Computed values

- As2 Co1 Sr1 V1 (#119): r2SCAN spin polarization at the Fermi level 100 %
- Ba3O (Cmme): r²SCAN+rVV10 spin polarization at the Fermi level 41 %